With hybrid DFT (HSE06), we obtain for the Si_P defect in hexagonal Li3P a (1+/0) CTL above the VBM of 0.14 eV, a (1+/0) CTL below the CBM of 1.16 eV, a (0/1−) CTL above the VBM of 0.71 eV and a (0/1−) CTL below the CBM of 0.59 eV. With hybrid DFT (HSE06), we obtain for the Va_Ca defect in ordered Sr0.8Ca0.2O (I4/m) a (1−/2−) CTL above the VBM of 0.72 eV and a (1−/2−) CTL below the CBM of 4.17 eV. Calculations on the As_Al defect in ordered In0.5Al0.5As (R3m) with r2SCAN+rVV10 with HSE06 band edges yield a (2+/1+) CTL above the VBM of 0.08 eV, a (2+/1+) CTL below the CBM of 1.31 eV, a (1+/0) CTL above the VBM of 0.50 eV and a (1+/0) CTL below the CBM of 0.89 eV. With hybrid DFT (HSE06), we obtain for the Tl_Hf defect in amorphous Hf33.33O66.67 (mean across sites) (remark: this method failed its lab check; a learned potential made the glass) a (1−/2−) CTL above the VBM of 3.99 eV, a (1−/2−) CTL below the CBM of 1.63 eV, a (2−/3−) CTL above the VBM of 2.91 eV, a (2−/3−) CTL below the CBM of 2.70 eV, a (1−/3−) CTL above the VBM of 3.45 eV and a (1−/3−) CTL below the CBM of 2.17 eV.